Calculated properties

r²SCAN+U predicts that the point defect Vac_V (q = 0) in WV2O6 (P4_2/mnm) (V-rich limit) has a Δμ_tot of 1 Bohr magnetons. r²SCAN+U predicts that a neutral O vacancy in Ba3Fe3NbSi2O14 (P321) (site 6g at 0.1 0.22 0.22, O-rich) has a Δμ_tot of 0.0 Bohr magnetons.